{"formula": "Pd2Ge", "sg": "#62", "xc": "DFT (r2SCAN)", "mean Bader basin volume (Pd) [Å³]": 16.3, "mean Bader basin volume (Ge) [Å³]": 13.0}
{"formula": "SrScInCl6", "sg": "#163", "xc": "r²SCAN+rVV10", "mean Bader basin volume (Sr) [Å³]": 19.2, "mean Bader basin volume (Sc) [Å³]": 9.7, "mean Bader basin volume (In) [Å³]": 31.2, "mean Bader basin volume (Cl) [Å³]": 34.6}
{"formula": "Al3Sn(BO3)4", "sg": "R32", "xc": "DFT (r2SCAN)", "mean Bader basin volume (Al) [Å³]": 3.2, "mean Bader basin volume (Sn) [Å³]": 13.9, "mean Bader basin volume (B) [Å³]": 1.4, "mean Bader basin volume (O) [Å³]": 12.5}
{"formula": "Sc3RuGe3", "sg": "#12", "xc": "DFT (r2SCAN)", "mean Bader basin volume (Sc) [Å³]": 12.0, "mean Bader basin volume (Ru) [Å³]": 21.1, "mean Bader basin volume (Ge) [Å³]": 23.8}
{"formula": "Sc2PdZn16", "sg": "#160", "xc": "DFT (r2SCAN)", "mean Bader basin volume (Sc) [Å³]": 12.8, "mean Bader basin volume (Pd) [Å³]": 18.8, "mean Bader basin volume (Zn) [Å³]": 14.9}
{"formula": "NbCoGe", "sg": "#62", "xc": "DFT (r2SCAN)", "mean Bader basin volume (Nb) [Å³]": 14.0, "mean Bader basin volume (Co) [Å³]": 12.4, "mean Bader basin volume (Ge) [Å³]": 15.5}
{"formula": "Li2CeYTe4", "sg": "#10", "xc": "r²SCAN+rVV10", "mean Bader basin volume (Li) [Å³]": 4.4, "mean Bader basin volume (Ce) [Å³]": 22.2, "mean Bader basin volume (Y) [Å³]": 16.5, "mean Bader basin volume (Te) [Å³]": 47.3}
{"formula": "CsMnAcBr6", "sg": "#163", "xc": "r²SCAN+U+rVV10", "mean Bader basin volume (Cs) [Å³]": 40.4, "mean Bader basin volume (Mn) [Å³]": 12.5, "mean Bader basin volume (Ac) [Å³]": 25.9, "mean Bader basin volume (Br) [Å³]": 43.0}
{"formula": "SrCa2Mg", "sg": "#99", "xc": "DFT (r2SCAN)", "mean Bader basin volume (Sr) [Å³]": 29.1, "mean Bader basin volume (Ca) [Å³]": 37.4, "mean Bader basin volume (Mg) [Å³]": 57.7}
{"formula": "C7H12N12O4S", "sg": "P-1", "xc": "r²SCAN+rVV10", "mean Bader basin volume (C) [Å³]": 8.0, "mean Bader basin volume (H) [Å³]": 4.1, "mean Bader basin volume (O) [Å³]": 16.7, "mean Bader basin volume (N) [Å³]": 12.5, "mean Bader basin volume (S) [Å³]": 16.4}
{"formula": "LaMg9Ga3", "sg": "#12", "xc": "DFT (r2SCAN)", "mean Bader basin volume (La) [Å³]": 28.8, "mean Bader basin volume (Mg) [Å³]": 11.2, "mean Bader basin volume (Ga) [Å³]": 47.4}
{"formula": "Na2Ag2ThS4", "sg": "#12", "xc": "DFT (r2SCAN)", "mean Bader basin volume (Na) [Å³]": 10.4, "mean Bader basin volume (Ag) [Å³]": 20.6, "mean Bader basin volume (Th) [Å³]": 20.4, "mean Bader basin volume (S) [Å³]": 31.5}